| compound | space group | functional | theoretical density [g/cm3] | energy above the convex hull of competing phases [meV per atom] | E$_{coh}$ per atom [eV/atom] |
|---|---|---|---|---|---|
| ordered GdOI$_{0.5}$Br$_{0.5}$ | P4mm | r2SCAN+rVV10 | 6.87 | 5 | 5.97 |